DFT results

Calculations on trigonal LuMnFe (P-3m1) with r2SCAN yield a density of 9.45 g cm⁻³, a decomposition energy ΔE_d (compound minus competing phases) of 55 meV per atom, a cohesive energy (E_coh) of 4.11 eV/atom and a density of states at the Fermi level of 0.77 per eV per atom. Experimentally, B6P (R-3m) has a density of 2.597 g/cm³ (boron carbide type, 300 K, X-ray) and a = 5.984, c = 11.85 Å (rhombohedral). Calculations on B6P (R-3m) with PBEsol yield a density of 2.623 g cm⁻³, a ⟨d_NN⟩ of 1.762 Å, a lattice parameter along the a axis of 5.971 Å, a c lattice constant of 11.79 Å and an average of the 3 shortest interatomic distances from the P site of 1.909 Å. With r2SCAN+rVV10, we obtain for monoclinic RuBi₄Br₂ (C2/m) a density of 8.28 g cm⁻³, a decomposition energy ΔE_d (compound minus competing phases) of -19 meV per atom and a cohesive energy (E_coh) of 3.16 eV/atom. As measured, NiSi (B31 (MnP type), Pnma) has a density of 5.86 g/cm³. With PBE, we obtain for B20 NiSi a density of 6.25 g cm⁻³, a decomposition energy ΔE_d (compound minus competing phases) of 101 meV per atom, a cohesive energy (E_coh) of 5.06 eV/atom and a density of states at the Fermi level of 0.33 per eV per atom. Calculations on triclinic NaVO₃·H₂O (P1) with r2SCAN+rVV10 yield a density of 2.89 g cm⁻³ and a cohesive energy (E_coh) of 4.63 eV/atom. With r2SCAN+rVV10, we obtain for rhombohedral RbSmSe₂ (R-3m) a density of 5.19 g cm⁻³ and a decomposition energy ΔE_d (compound minus competing phases) of -171 meV per atom. With r2SCAN, we obtain for tetragonal NbReO₄ (I4₁md) a density of 8.40 g cm⁻³, a decomposition energy ΔE_d (compound minus competing phases) of 85 meV per atom and a cohesive energy (E_coh) of 6.44 eV/atom. Calculations on Na2CoMnO4 (Imma) with r2SCAN yield a density of 4.63 g cm⁻³, a decomposition energy ΔE_d (compound minus competing phases) of 56 meV per atom and a cohesive energy (E_coh) of 4.46 eV/atom. Experimentally, PbBr2 (Pnma) has a density of 6.66 g/cm³ (given as specific gravity) and a cohesive energy of 2.4 eV per atom. With r2SCAN, we obtain for PbBr2 (P63/m) a density of 6.15 g cm⁻³ and a cohesive energy (E_coh) of 2.89 eV/atom. Calculations on cubic Sr₂MnTiO₆ (Fm-3m) with r2SCAN+U yield a density of 5.44 g cm⁻³. With r2SCAN, we obtain for cubic Cs₂RbGaF₆ (Fm-3m) a density of 4.63 g cm⁻³, a decomposition energy ΔE_d (compound minus competing phases) of -34 meV per atom and a cohesive energy (E_coh) of 4.09 eV/atom. With r2SCAN, we obtain for orthorhombic LiMgVO₄ (Cmcm) a density of 3.24 g cm⁻³, a decomposition energy ΔE_d (compound minus competing phases) of -5 meV per atom and a cohesive energy (E_coh) of 5.50 eV/atom. Calculations on tetragonal Ti₅W₄Os₃Cu₆ (P4mm) with PBE yield a density of 12.33 g cm⁻³, a decomposition energy ΔE_d (compound minus competing phases) of 31 meV per atom, a cohesive energy (E_coh) of 6.16 eV/atom and a density of states at the Fermi level of 0.43 per eV per atom. Calculations on cubic Cs₂Po (Fm-3m) with r2SCAN+rVV10 yield a density of 4.27 g cm⁻³, a decomposition energy ΔE_d (compound minus competing phases) of 25 meV per atom and a cohesive energy (E_coh) of 2.44 eV/atom. Calculations on rhombohedral CsGeBr3 (R3m) with r2SCAN yield a density of 4.03 g cm⁻³, a decomposition energy ΔE_d (compound minus competing phases) of -30 meV per atom and a cohesive energy (E_coh) of 2.95 eV/atom. Calculations on orthorhombic LuSe₃ (Cmcm) with r2SCAN+rVV10 yield a density of 7.70 g cm⁻³, a decomposition energy ΔE_d (compound minus competing phases) of 33 meV per atom, a cohesive energy (E_coh) of 4.45 eV/atom and a density of states at the Fermi level of 0.17 per eV per atom.